Simulation summary

| compound | space group | system | method | result |
|---|---|---|---|---|
| AuRhSe₄ | C2/m | - | r2SCAN meta-GGA | ε″ (interband, 0.5 eV) 14; ε″ (interband, 0.75 eV) 20; ε″ (interband, 1 eV) 29; ε″ (interband, 1.25 eV) 34; ε″ (interband, 1.5 eV) 34; ε″ (interband, 2 eV) 27 |
| TaMn4Al | F-43m | - | r2SCAN meta-GGA | electronic density of states at the Fermi level N(EF) 0.75 per eV per atom |
| InGaSiF6 | P3m1 | - | r2SCAN meta-GGA | n(In 5s) per atom summed over filled states 1.9; In 5s-band center vs. VBM (occupied states) -0.52 eV; n(In 5p) per atom summed over filled states 0.4; In 5p-band center vs. VBM (occupied states) -4.23 eV; n(Ga 4s) per atom summed over filled states 1.8; Ga 4s-band center vs. VBM (occupied states) -1.60 eV |
| BaAg2GeSeS3 | P1 | - | HSE06+SOC | Seebeck coefficient along the most conductive principal axis at 900 K without doping -134 uV/K; intrinsic S at T = 900 K along the principal axis with the second-largest σ -52 uV/K; thermoelectric power of the undoped crystal along its least conducting principal axis at 900 K -280 uV/K |
| RbTlFe₂Br₈ | P1̄ | - | r2SCAN+U+rVV10 shifted to the HSE06 gap | static index of refraction (electronic only) 1.89; high-frequency dielectric constant ε∞ 3.59; real part of the complex refractive index at 589 nm 2.00; double refraction at long wavelengths 0.061; birefringence Δn at 589 nm 0.074; Abbe number 8.6 |
| Y3CuSi2 | Pnma | - | r2SCAN meta-GGA | atomic volume 22.3 Å³ per atom |
| LiTl₂Br₃ | Pnma | - | r2SCAN+rVV10 | n(Tl 6s) per atom summed over filled states 1.9; Tl 6s-band center vs. VBM (occupied states) -3.66 eV; n(Tl 6p) per atom summed over filled states 0.8; n(Br 4p) per atom summed over filled states 5.5; Br 4p-band center vs. VBM (occupied states) -1.89 eV |
| Na₃LiSn₂O₆ | C2/m | 119Sn Mössbauer parameters | r2SCAN meta-GGA | Sn Mössbauer isomer shift with respect to CaSnO₃ or SnO₂ 0.24 mm/s; nuclear quadrupole splitting of Sn -0.31 mm/s; electric field gradient Vzz at Sn 3.66 ×10²¹ V/m²; asymmetry parameter η of the Sn EFG tensor 0.17 |